Simulation summary

formula; space group; case; method; result
Hf3Ge3N8; R-3m; +3% biaxial strain in the (11-20) plane; OFR2; "elastic strain energy 24.58 meV per atom; average in-plane stress (tensile positive) 11.24 GPa"
Zr-Fe-Co compound Zr₂FeCo₃; R3̄m, #166; -; r2SCAN; E_f -0.22 eV/atom
Cr₃Rh₄Ge (chromium rhodium germanide); I4/mmm, #139; -; r2SCAN; "EFG tensor eigenvalue Vzz for Rh -3.20 ×10²¹ V/m²; electric field gradient asymmetry η at the rhodium nucleus 0.88; EFG tensor eigenvalue Vzz for Ge 0.35 ×10²¹ V/m²; electric field gradient asymmetry η at the germanium nucleus 0.00; Ge NQCC (absolute value) 1.66 MHz; highest Ge NQR frequency 0.277 MHz"
Hf-Zn-Al compound HfZn₂Al; P4/mmm, #123; -; PBEsol; "shear modulus 78 GPa; elastic modulus (E) 191 GPa"
Bi₂Cu₂Al₂S₃Cl₈; P6₃/m, #176; -; r2SCAN+rVV10; mean atomic volume 24.8 Å³/atom
HfNCl; R-3m; at 600 K; r2SCAN+rVV10; "frequency ω at which the normalized cumulative κL of 100 nm grains reaches 50% 94 cm⁻¹; frequency ω at which the normalized cumulative κL of 100 nm grains reaches 90% 203 cm⁻¹"
Y-Cu-Ga compound Y₃CuGa₁₂; P4/mmm, #123; -; r2SCAN; "CIE 1976 lightness 88; redness (a*) 0.00; b* 1; metric chroma C*ab 1"
alpha-ZrW₂O₈; -; H interstitial defect; DD-RSH-CAM; "trap level Et − Ev (1+/0) 4.99 eV; trap depth Ec − Et (1+/0) 2.20 eV; trap level Et − Ev (0/1−) 6.66 eV; trap depth Ec − Et (0/1−) 0.53 eV"
TiCrAs (titanium chromium arsenide); P6̄2m, #189; -; r2SCAN, from the optical spectrum; intraband plasma energy ħω_p 2.00 eV
BaNp(PO₄)₂; C2/c, #15; -; r2SCAN; mean atomic volume 13.2 Å³/atom
CdBeS₂ (cadmium beryllium sulfide); I4̄2d, #122; S on the Cd site; r2SCAN with HSE06 band edges; "zero-phonon line (ZPL) for hole capture at q = -1 2.12 eV; reorganisation energy λ for hole capture by a centre of charge -1 1.08 eV; average phonon energy for hole capture in charge state -1 22 meV; lower-bound Huang-Rhys factor for capture of a hole by the defect with charge -1 48.8; classical hole capture barrier from the configuration coordinate diagram (initial charge -1) 0.25 eV; free-to-bound emission peak (radiative hole capture, initial q = -1) 1.05 eV"
ordered Mg₀.₄Cd₀.₆S₀.₈Te₀.₂; R3m, #160; -; LAK; conduction-band effective mass 0.22 m₀
Mg2Pt3In; Cmmm; -; r2SCAN; "elastic stiffness C44 81.2 GPa; elastic stiffness C55 79.0 GPa; elastic stiffness C66 96.4 GPa"
M'-LuTaO₄; -; -; HSE06; "theoretical maximum gap around the Fermi energy 5.666 eV; theoretical E_LUMO − E_HOMO 5.666 eV"
InSbTe2; R3m; at 300 K; r2SCAN+rVV10; "lattice contribution to the thermal conductivity parallel to a 0.77 W m-1 K-1; κ_lat (b axis) 0.77 W m-1 K-1; lattice thermal conductivity along [001] 0.39 W m-1 K-1"
Ag₂HfO₃ (silver hafnium oxide); P31m, #157; -; r2SCAN; E_f -1.92 eV/atom